First-principles data

orthorhombic Y₆Pt₂In in Immm
functional: r2SCAN
worst-axis resistivity scaling figure of merit ρ0 × λ: 42.9 ×10⁻¹⁶ Ω m²